F-43m InSb(110) on P-4m2 CdZnTe2(100) [zincblende (110)], fit 3
functional: r²SCAN+rVV10
remark: this method missed its lab check
valence offset (film less substrate): 0.65 eV
conduction offset (film less substrate): -0.58 eV

film of Al2O3 on InSb
functional: r²SCAN with hybrid band edges
remark: a learned potential made the glass; this method failed its lab check
electron barrier: 3.418 eV
hole barrier: 3.815 eV

RuSrF6 (space group P-1)
functional: r2SCAN
mean on site force constant (Sr): 65 N/m
mean on site force constant (Ru): 725 N/m
mean on site force constant (F): 141 N/m

TiBa2OF6 (space group Cc), Ba vacancy, site 4a: 0 0.12 0
functional: r²SCAN with HSE06 band edges
remark: further charges may be stable
zero phonon line (electron capture at charge -1): 3.44 eV
relaxation energy (electron capture at charge -1): 2.36 eV
mean phonon energy (electron capture at charge -1): 49 meV
lower bound on the Huang Rhys factor (electron capture at charge -1): 48.6
classical barrier to nonradiative capture (electron capture at charge -1): 0.12 eV
emission peak if radiative (electron capture at charge -1): 1.08 eV